At the r2SCAN+D4 level, triclinic Br4 Nb1 O2 Ta1 (P1, No. 1) shows a theoretical Kane energy at the minimum direct band gap of 0.00 eV.